Calculated properties

formula	space group	method	remark	result	measured
YCo2B6	No. 51	PBE	-	magnetic moment per atom 0.00 μB per atom	-
WNiP	P-62m	PBE	-	volume per atom 12.4 Å^3/atom	-
Th2SnPo	P-6m2	r²SCAN	-	magnetic moment per atom 0.00 μB per atom	-
Ge6Si	No. 12	LDA	-	calculated ε(lowest unoccupied) − ε(highest occupied) 0.125 eV	-
Ba2MnPuO6	No. 225	r²SCAN+U	-	ΔHf -2.98 eV per atom	-
SrRh4BiAs2	No. 123	r²SCAN	-	ρ 9.00 g/cm³; energy above the convex hull of competing phases 63 meV per atom; cohesive energy (E_coh) 4.53 eV per atom; DOS at the Fermi level 0.40 per eV per atom	-
ordered Ta0.5Nb0.5C	No. 194	r²SCAN	-	ρ(300 K) 43.4 μΩ-cm	-
RhSbSe2S	No. 62	r²SCAN	-	ΔHf -0.45 eV per atom	-
AuAl	No. 62	the RPA on formation and cohesion (on PBEsol's orbitals)	-	energy of formation from the elements within the RPA -0.41 eV per atom; RPA cohesive energy 3.62 eV per atom	AuAl (phase not stated): formation enthalpy = -77.4 kJ/mol (assumed ordered)
Li3ScF6	No. 5	r²SCAN	-	magnetic moment per atom 0.00 μB per atom	-
SbOCl	No. 14	HSE06	-	calculated band gap Eg 4.22 eV	-
Cu2HfTe3	No. 12	r²SCAN	without LO-TO splitting	highest phonon wavenumber at q = 0 (without LO–TO splitting) 207 cm^-1	-
CaPtGe	Pnma	r²SCAN	-	ΔHf -0.98 eV per atom	-
Fr2SnBi2	No. 72	G₀W₀@r²SCAN (with r²SCAN's spin-orbit coupling added)	-	calculated minimum direct band gap (G0W0+SOC) 0.58 eV; calculated energy difference between the lowest direct and fundamental quasiparticle gaps (G₀W₀ including spin–orbit coupling) 0.03 eV	-
SiC: 4H-SiC with 2 C added, structure 763a81	-	PBEsol	-	energy relative to the initial configuration 0.17 eV	-
Ac2O3	No. 164	r²SCAN+rVV10	-	magnetic moment per atom 0.00 μB per atom	-